compound; space group; case; functional; remark; result
AlN; Fm-3m; electron transport; HSE06+SOC; -; "thermopower at 600 K for a doping level of 1e+18 cm⁻³ -567 μV/K; thermopower at 600 K for a doping level of 1e+19 cm⁻³ -370 μV/K; thermopower at 600 K for a doping level of 1e+20 cm⁻³ -186 μV/K; thermopower at 600 K for a doping level of 1e+21 cm⁻³ -70 μV/K"
chromatite (CaCrO₄); -; electron transport; HSE06+SOC; -; "thermopower at 600 K for a doping level of 1e+18 cm⁻³ -622 μV/K; thermopower at 600 K for a doping level of 1e+19 cm⁻³ -424 μV/K; thermopower at 600 K for a doping level of 1e+20 cm⁻³ -232 μV/K; thermopower at 600 K for a doping level of 1e+21 cm⁻³ -82 μV/K"
CaY2F8; Fmm2; electrons; r2SCAN+SOC; -; "thermopower at 600 K for a doping level of 1e+18 cm⁻³ -526 μV/K; thermopower at 600 K for a doping level of 1e+19 cm⁻³ -330 μV/K; thermopower at 600 K for a doping level of 1e+20 cm⁻³ -149 μV/K; thermopower at 600 K for a doping level of 1e+21 cm⁻³ -53 μV/K"
HfZr₂Ni₃PdAs₄; Pm; mobile holes (h⁺); r2SCAN+SOC; The undoped crystal's own electrons and holes change the coefficient by 10 μV/K or more up to 10²¹ per cm³ at 300 K, up to 10²¹ at 600 K and up to 10²¹ at 900 K, and the second set's often at heavier doping and lower temperature too. Those values, of which some even have their sign reversed, hang on the overlap, and on giving electrons and holes the same relaxation time. r2SCAN can close a real gap. HSE06 gives these bands no gap; "thermopower at 600 K for a doping level of 1e+18 cm⁻³ -9 μV/K; thermopower at 600 K for a doping level of 1e+19 cm⁻³ -9 μV/K; thermopower at 600 K for a doping level of 1e+20 cm⁻³ -6 μV/K; thermopower at 600 K for a doping level of 1e+21 cm⁻³ 17 μV/K"
Rb2Be2Si2O7; Pnn2; holes; r2SCAN+SOC; -; "thermopower at 600 K for a doping level of 1e+18 cm⁻³ 759 μV/K; thermopower at 600 K for a doping level of 1e+19 cm⁻³ 560 μV/K; thermopower at 600 K for a doping level of 1e+20 cm⁻³ 364 μV/K; thermopower at 600 K for a doping level of 1e+21 cm⁻³ 178 μV/K"
BaAu₂GeSeS₃; P1; mobile holes (h⁺); r2SCAN+SOC; The undoped crystal's own electrons and holes change the coefficient by 10 μV/K or more up to 10¹⁸ per cm³ at 900 K, and the second set's often at heavier doping and lower temperature too. Those values hang on the gap, and on giving electrons and holes the same relaxation time. r2SCAN usually makes a gap too narrow. HSE06 gives these bands a gap of 1.44 eV; "thermopower at 600 K for a doping level of 1e+18 cm⁻³ 524 μV/K; thermopower at 600 K for a doping level of 1e+19 cm⁻³ 327 μV/K; thermopower at 600 K for a doping level of 1e+20 cm⁻³ 145 μV/K; thermopower at 600 K for a doping level of 1e+21 cm⁻³ 36 μV/K"
Y4Hf3O12; P-1; electrons; r2SCAN+SOC; -; "thermopower at 600 K for a doping level of 1e+18 cm⁻³ -710 μV/K; thermopower at 600 K for a doping level of 1e+19 cm⁻³ -512 μV/K; thermopower at 600 K for a doping level of 1e+20 cm⁻³ -315 μV/K; thermopower at 600 K for a doping level of 1e+21 cm⁻³ -125 μV/K"
Ag₂HgGeTe₂S₂; Fmm2; mobile holes (h⁺); HSE06+SOC; -; "thermopower at 600 K for a doping level of 1e+18 cm⁻³ 363 μV/K; thermopower at 600 K for a doping level of 1e+19 cm⁻³ 435 μV/K; thermopower at 600 K for a doping level of 1e+20 cm⁻³ 253 μV/K; thermopower at 600 K for a doping level of 1e+21 cm⁻³ 92 μV/K"
PbZr₃O₇; P2₁/m; electron transport; r2SCAN+SOC; -; "thermopower at 600 K for a doping level of 1e+18 cm⁻³ -622 μV/K; thermopower at 600 K for a doping level of 1e+19 cm⁻³ -424 μV/K; thermopower at 600 K for a doping level of 1e+20 cm⁻³ -231 μV/K; thermopower at 600 K for a doping level of 1e+21 cm⁻³ -59 μV/K"
Cu₂MoSe₄; I-42m; mobile holes (h⁺); HSE06+SOC; -; "thermopower at 600 K for a doping level of 1e+18 cm⁻³ 639 μV/K; thermopower at 600 K for a doping level of 1e+19 cm⁻³ 442 μV/K; thermopower at 600 K for a doping level of 1e+20 cm⁻³ 255 μV/K; thermopower at 600 K for a doping level of 1e+21 cm⁻³ 116 μV/K"
cristobalite-like BPO₄; -; mobile holes (h⁺); r2SCAN+SOC; -; "thermopower at 600 K for a doping level of 1e+18 cm⁻³ 895 μV/K; thermopower at 600 K for a doping level of 1e+19 cm⁻³ 697 μV/K; thermopower at 600 K for a doping level of 1e+20 cm⁻³ 498 μV/K; thermopower at 600 K for a doping level of 1e+21 cm⁻³ 300 μV/K"
BaIn₂O₄; P2₁/c; mobile holes (h⁺); r2SCAN+SOC; -; "thermopower at 600 K for a doping level of 1e+18 cm⁻³ 693 μV/K; thermopower at 600 K for a doping level of 1e+19 cm⁻³ 494 μV/K; thermopower at 600 K for a doping level of 1e+20 cm⁻³ 294 μV/K; thermopower at 600 K for a doping level of 1e+21 cm⁻³ 84 μV/K"
Sr₂NI; R-3m; mobile holes (h⁺); r2SCAN+SOC; The holes are so heavy that they may hop rather than move in bands, which the calculation assumes; "thermopower at 600 K for a doping level of 1e+18 cm⁻³ 906 μV/K; thermopower at 600 K for a doping level of 1e+19 cm⁻³ 708 μV/K; thermopower at 600 K for a doping level of 1e+20 cm⁻³ 509 μV/K; thermopower at 600 K for a doping level of 1e+21 cm⁻³ 311 μV/K"
SrCaZnAsP; Cmc2₁; electron transport; r2SCAN+SOC; -; "thermopower at 600 K for a doping level of 1e+18 cm⁻³ -498 μV/K; thermopower at 600 K for a doping level of 1e+19 cm⁻³ -303 μV/K; thermopower at 600 K for a doping level of 1e+20 cm⁻³ -132 μV/K; thermopower at 600 K for a doping level of 1e+21 cm⁻³ -55 μV/K"
Sb₂SiTe₄; R-3m; mobile holes (h⁺); HSE06+SOC; -; "thermopower at 600 K for a doping level of 1e+19 cm⁻³ 290 μV/K; thermopower at 600 K for a doping level of 1e+20 cm⁻³ 199 μV/K"
Lu(SeO₃)F; P2₁/m; mobile holes (h⁺); r2SCAN+SOC; -; "thermopower at 600 K for a doping level of 1e+18 cm⁻³ 759 μV/K; thermopower at 600 K for a doping level of 1e+19 cm⁻³ 560 μV/K; thermopower at 600 K for a doping level of 1e+20 cm⁻³ 362 μV/K; thermopower at 600 K for a doping level of 1e+21 cm⁻³ 168 μV/K"